Simulation summary

When tetragonal GaReSi (P4/nmm, No. 129) is calculated with r2SCAN with spin–orbit coupling (remark: The undoped crystal's own electrons and holes change the coefficient by 10 μV/K or more up to 10¹⁸ per cm³ at 300 K, up to 10¹⁹ at 600 K and up to 10²⁰ at 900 K, and the second set's often at heavier doping and lower temperature too. Those values hang on the gap, and on giving electrons and holes the same relaxation time. HSE06 gives these bands a gap of 0.63 eV), the intrinsic σ/τ at room temperature is 0.017 ×10¹⁸ per Ω m s, the intrinsic σ/τ at 600 K is 0.67 ×10¹⁸ per Ω m s and the intrinsic σ/τ at 900 K is 2.9 ×10¹⁸ per Ω m s.